Computed values

Crystal	Symmetry	Functional	Remark	Result
hexagonal TbCuSi	P6₃/mmc	DFT (PBEsol)	4f moments left out	magnetic moment 0.00 μB per formula unit
rhombohedral LaCr₆S₈	R3̄	r2SCAN meta-GGA	-	total magnetic moment 0.00 μB/formula unit
orthorhombic Ra₇Ba₂Bi₂S₆	Imm2	r2SCAN+rVV10	-	total spin moment 0.00 μB/formula unit
AlB2-type holmium diboride	-	r2SCAN meta-GGA	other calculations of this phase find no net moment	magnetic moment per formula unit 3.98 μB
orthorhombic ErRe₂SiC	Cmcm	r2SCAN meta-GGA	4f moments left out	net moment per formula unit 0.00 μB
trigonal BeAuScS₃	P3̄m1	r2SCAN meta-GGA	-	net moment per formula unit 0.00 μB
rhombohedral AlCrO₃	R3c	r2SCAN+U	-	total magnetic moment per formula unit 3.0 μ_B
cubic CdMn₃S₄	P4̄3m	r2SCAN meta-GGA	-	total magnetic moment per formula unit 0.00 μB
NaCuO2	Cmcm	r2SCAN meta-GGA	-	magnetic moment 0.00 μB/formula unit
orthorhombic Cu₃NbTe₂S₂	Cmm2	r2SCAN meta-GGA	-	total spin moment 0.00 μB/formula unit
triclinic disilyl telluride	P1̄	r2SCAN+D4	-	magnetic moment per formula unit 0.00 μB
Mn5S8	C2/m	r2SCAN meta-GGA	-	magnetic moment per formula unit 9.00 μB
monoclinic RhMn₃Ag₂	Pm	r2SCAN meta-GGA	another spin order may be lower	net moment per formula unit 4.05 μB
BaSc2OF6	Cmmm	r2SCAN meta-GGA	-	total magnetic moment per formula unit 0.00 μ_B
monoclinic Sb₄O₅I₂	P2₁/c	r2SCAN+D4	-	net moment per formula unit 0.00 μB
monoclinic Ta₆Cu₄Al₃	C2/m	DFT (PBE)	-	net moment per formula unit 0.00 μB
monoclinic Ga₂Sn₂O₃	P2/m	r2SCAN+rVV10	-	magnetic moment 0.00 μB/formula unit
monoclinic Na₂CuVF₆	P2₁/c	PBE+U	another spin order may be lower	magnetic moment 2.0 μB per formula unit
zinc-blende magnesium telluride	-	HSE06+D3	-	net moment 0.00 μB/formula unit
cubic Ca₃MgZn	Pm3̄m	r2SCAN meta-GGA	-	net magnetic moment 0.7 μB per formula unit
scheelite YLF	-	r2SCAN meta-GGA	-	net magnetic moment 0.00 μB per formula unit
hexagonal Li₄IrN₂	P6₃/mmc	r2SCAN meta-GGA	-	total magnetic moment per formula unit 0.00 μ_B
triclinic Sr₃(SO₄)₂(TeO₃)	P1	r2SCAN meta-GGA	-	total magnetic moment per formula unit 0.00 μB
triclinic Ca₁₅Ge₁₇O₄₈	P1	r2SCAN meta-GGA	-	net magnetic moment 0.00 μB per formula unit